Task: estimate the r2SCAN result for LiAlB2O5 (space group C2/c) (at a temperature of 300 K).
Answer: 50% thermal conductivity accumulation frequency 60 1/cm

Task: estimate the the study of a defect (r2SCAN, against HSE06's band edges, with one trapped carrier's self-interaction removed) result for Zn-site Li (Li_Zn) in PbMg4Zn14Sn3Te2O32 (space group C2).
Answer: defect formation energy at mid-gap under the most favorable growth conditions 0.62 eV

Q: What does DD-RSH-CAM give for Ca2GeO4 (space group Ama2) (at the lattice parameters of Sr2GeO4)?
A: The computed lowest direct bandgap is 6.283 eV.

Q: What does r2SCAN give for Ba3Zn2Ga4 (space group P-6m2)?
A: The ωp is 3.39 eV, the √⟨v_F²⟩ is 5.43 ×10⁵ m/s, the ρ0λ product is 26.4 ×10⁻¹⁶ Ω m², the smallest principal plasma frequency is 0.90 eV, the maximum plasma energy ħω_p is 4.10 eV and the ρ0λ along the best axis is 18.3 ×10⁻¹⁶ Ω m².

Task: estimate the r2SCAN result for YScO3 (space group R3c).
Answer: atomic volume 13 Å^3/atom

Task: estimate the PET-MAD-S 1.6 (machine-learned potential) result for LaYAuZn (space group F-43m).
Answer: lowest ω_opt(Γ) (< 0 if imaginary) 62.31 1/cm

Task: estimate the r2SCAN+U shifted to the HSE06 gap result for BaGaWO5 (space group C2/c).
Answer: computed blueshift of the absorption onset from the bandgap 0.33 eV, absorption threshold for vertical transitions at α = 10 μm⁻¹ 1.54 eV and maximum theoretical PV efficiency for a 0.5-micrometer-thick absorber (direct absorption only) 21.7 %

Task: estimate the r2SCAN result for Hf3Ni2PtZn3 (space group P-62m).
Answer: partial DOS of Hf 5d states at EF per eV and Hf atom 0.84, partial DOS of Ni 3d states at EF per eV and Ni atom 0.36, partial DOS of Pt 5d states at EF per eV and Pt atom 0.18 and partial DOS of Zn 3d states at EF per eV and Zn atom 0.012

Task: estimate the r2SCAN+rVV10 result for AgInSeS (space group Cc) (at 300 K).
Answer: median free path ℓ of the phonons that carry heat 3.0 nm, median group velocity of heat-carrying phonons 1.2 km s⁻¹ and median phonon lifetime (heat-carrying modes) 3.0 ps

Q: What does HSE06 give for Te-site Mo (Mo_Te) in amorphous TeO2 (remark: this method failed its lab check; a learned potential made the glass)?
A: The σ[ε(+2/+1)] over sites, level referenced to the VBM is 0.24 eV, the σ[ε(+1/0)] over sites, level referenced to the VBM is 0.37 eV, the σ[ε(0/-1)] over sites, level referenced to the VBM is 0.59 eV, the σ[ε(+2/0)] over sites, level referenced to the VBM is 0.19 eV, the σ[ε(+1/-1)] over sites, level referenced to the VBM is 0.35 eV and the σ[ε(+2/-1)] over sites, level referenced to the VBM is 0.25 eV.

Task: estimate the r2SCAN with HSE06 band edges result for a Si interstitial (Si_i) in thortveitite (Sc2Si2O7) (defect formation energy minimized over growth conditions) (remark: further charges may be stable).
Answer: defect formation energy of the +4 charge state for EF at the valence band edge -9.51 eV, defect formation energy of the +3 charge state for EF at the valence band edge -5.95 eV, defect formation energy of the +2 charge state for EF at the valence band edge -3.12 eV, defect formation energy of the +1 charge state for EF at the valence band edge 1.00 eV and defect formation energy of the 0 charge state for EF at the valence band edge 5.42 eV

Q: What does r2SCAN give for shandite (Ni3Pb2S2)?
A: The average net Bader charge per Ni atom is 0.16 e, the average net Bader charge per Pb atom is 0.56 e and the average net Bader charge per S atom is -0.80 e.

Task: estimate the r2SCAN+rVV10 result for KYMnS3 (space group Cmcm).
Answer: effective mass of electrons 3.00 mₑ

Q: What does r2SCAN, Reuss's bound at 300 K give for CoMn3N4 (space group C2/m)?
A: The r2SCAN Reuss-averaged bulk modulus at 300 K is 226.8 GPa.

Task: estimate the r2SCAN result for Li4TlF7 (space group F-43m) (at a temperature of 300 K).
Answer: size of cubic forces relative to harmonic forces in per cent for classical thermal motion 29, four-phonon percentage of the total scattering rate of heat-carrying phonons 15 and wave-like tunneling share of κL in percent 9

Task: estimate the r2SCAN result for CuAl5S8 (space group F-43m).
Answer: powder SHG coefficient 5.04 pm/V, d_max for E(2ω) ∥ E(ω) 6.88 pm/V, RI 2.474 and Miller δ 0.038 pm/V

Task: estimate the r2SCAN result for Cd2SnO4 (space group Pbam).
Answer: E_form -1.5 eV per atom

Task: estimate the r2SCAN+rVV10 result for La3SbAsN (space group P21/m).
Answer: atomic volume 31 Å^3/atom

Task: estimate the r2SCAN+rVV10 result for Ba2ZrSeS3 (space group Immm).
Answer: average net Bader charge per Ba atom 1.52 e, average net Bader charge per Zr atom 2.16 e, average net Bader charge per Se atom -1.22 e and average net Bader charge per S atom -1.33 e

Q: What does r2SCAN+rVV10 give for ScHf2Te4 (space group C2/m)?
A: The per-atom electron population of the occupied Sc(3d) states is 1.9, the centre of gravity of the occupied Sc 3d states with respect to the Fermi energy is -2.76 eV, the per-atom electron population of the occupied Hf(5d) states is 3.1, the centre of gravity of the occupied Hf 5d states with respect to the Fermi energy is -2.75 eV, the per-atom electron population of the occupied Te(5s) states is 1.7 and the centre of gravity of the occupied Te 5s states with respect to the Fermi energy is -12.09 eV.

Q: What does PET-OMAD-S (machine-learned potential) give for TaRuCo2 (space group P4/mmm) (uniaxially strained by +2.4% along [100], zero transverse strain)?
A: The elastic strain energy is 8.607 meV/atom and the uniaxial tensile stress (negative in compression) is 8.971 GPa.

Q: What does v2-sregTM give for InGa2AlSb4 (space group P-42m)?
A: The directionally averaged hole effective mass (harmonic mean) is 0.089 mₑ.

Q: What does r2SCAN give for TiFeRhAl (space group F-43m) (remark: signs depend on the cell's orientation)?
A: The piezoelectric modulus d14 is -5.7 pC/N.

Q: What does HSE06 give for FrGaS2 (space group C2/c)?
A: The computed energy band gap is 4.2 eV.